Calculated properties

We ran r2SCAN on monoclinic Al<sub>2</sub>AgNaS<sub>4</sub> (space group No. 7) and found that its density is 2.93 g/cm³ and its cohesive energy is 4.02 eV/atom.